{"formula": "monoclinic GaHfF7", "sg": "C2/m", "xc": "DFT (r2SCAN)", "unit-cell volume [Å³]": 424.8, "number of atoms in the cell": 36}
{"formula": "orthorhombic Pt2GeSi", "sg": "Pmc21", "xc": "DFT (LDA)", "volume of the conventional unit cell (16 atoms) [Å³]": 243.4}
{"formula": "YCd4O(BO3)3", "sg": "Cm", "xc": "r2SCAN+D3", "cell volume [Å³]": 424.4, "number of atoms in the cell": 36}
{"formula": "KNaZnCl4", "sg": "P21/m", "xc": "r2SCAN+rVV10", "unit cell volume [Å³]": 356.6, "number of formula units Z": 2}
{"formula": "orthorhombic CSe2", "sg": "Pbcn", "xc": "DFT (LDA)", "volume of the unit cell [Å³]": 304.3, "number of atoms in the cell": 12, "volume per atom [Å³]": 25.36}
{"formula": "NaCl-type LaP", "xc": "TPSS", "conventional cell volume [Å³]": 221.6, "number of formula units Z": 4}
{"formula": "orthorhombic K2LiBaBr5", "sg": "Cmc21", "xc": "r2SCAN+rVV10", "cell volume V [Å³]": 1115, "number of atoms in the cell": 36}
{"formula": "rhombohedral AlBNAs", "sg": "R3m", "xc": "DFT (r2SCAN)", "unit cell volume (hexagonal axes) [Å³]": 310.1, "number of atoms in the cell": 24, "volume per atom [Å³]": 12.92}
{"formula": "stannite-type Cu2CdSnTe4", "xc": "DFT (PBEsol)", "unit cell volume [Å³]": 469.3, "number of formula units Z": 2}
{"formula": "orthorhombic Ca2HfO4", "sg": "Pmc21", "xc": "DFT (r2SCAN)", "cell volume (Z = 4) [Å³]": 386.1, "volume per atom [Å³]": 13.79}
{"formula": "monoclinic Pd4Au5", "sg": "C2/m", "xc": "DFT (r2SCAN)", "volume of the conventional unit cell (Z = 2) [Å³]": 293.6}
{"formula": "chalcopyrite MgSiN2", "sg": "I-42d", "xc": "PET-OMat-S+D3(BJ) (machine-learned potential)", "cell volume V [Å³]": 168.6, "number of atoms in the cell": 16, "volume per atom [Å³]": 10.54}